triclinic PdP3O9 (P-1), 600 K
functional: r²SCAN
median phonon mean free path for heat conduction: 10 nm
v_median of heat-carrying phonons: 2.8 km s⁻¹
median lifetime of the phonons responsible for heat conduction: 3.5 ps

ErCoO3 perovskite, 300 K
functional: r²SCAN+U
median phonon mean free path for heat conduction: 81 nm
v_median of heat-carrying phonons: 3.1 km s⁻¹
median lifetime of the phonons responsible for heat conduction: 22 ps